Computed values

## trigonal BiBr6CsZn [P312]
SevenNet-0 (machine-learned potential) results
volume of the unit cell: 369.8 Å³
number of formula units Z: 1
volume per atom: 41.09 Å³

## tetragonal BiSbSc2Zr2 [I4mm]
PET-OMat-S (machine-learned potential) results
volume of the unit cell (Z = 2): 285.4 Å³
volume per atom: 23.78 Å³

## tetragonal Si3V4Zn [I4/mcm]
r2SCAN meta-GGA results
volume of the unit cell (Z = 4): 419.2 Å³

## tetragonal HLuO [P4/nmm]
r2SCAN meta-GGA results
volume of the unit cell (Z = 2): 76.08 Å³

## tetragonal MoP [I41md]
PET-MAD-S 1.6 (machine-learned potential) results
volume of the unit cell: 115.7 Å³
number of atoms in the cell: 8
volume per atom: 14.46 Å³

## monoclinic Br4FrK2Rb [P2/m]
DFT (PBEsol) results
volume of the unit cell: 319.0 Å³
number of formula units Z: 1

## triclinic AgHf8O32Zr7 [P1]
r2SCAN meta-GGA results
volume of the unit cell (Z = 1): 541.0 Å³

## hexagonal Pt3Si2Sr [P6/mmm]
optB88-vdW results
volume of the unit cell (Z = 1): 108.7 Å³

## orthorhombic AgAuGa2Se4 [Ama2]
DFT (PBEsol) results
volume of the unit cell (Z = 4): 792.5 Å³

## cubic InSc2Zn [Fm-3m]
r2SCAN meta-GGA results
volume of the unit cell: 327.7 Å³
number of formula units Z: 4

## monoclinic Al2GaN3Zr6 [C2/m]
HSEsol results
volume of the unit cell: 380.6 Å³
number of formula units Z: 2

## tetragonal CoLa2SrY [P4/mmm]
r2SCAN meta-GGA results
volume of the unit cell (5 atoms): 171.6 Å³